With HSE, we obtain for monoclinic Ag₃ReBr₆Cl₂ (space group C2/m, monoclinic) a calculated Eg (one spin channel) of 1.96 eV.
With HSE, we obtain for orthorhombic Sr₃YNi₂O₈ (space group Amm2, orthorhombic) a calculated Eg (one spin channel) of 2.92 eV.
Calculations on monoclinic SrLa₂Fe₃O₉ (space group P2₁/c, monoclinic) with HSE yield a calculated Eg (one spin channel) of 3.19 eV.
Calculations on NaLiMnSe3 (space group P21/m) with HSE yield a calculated Eg (one spin channel) of 2.19 eV.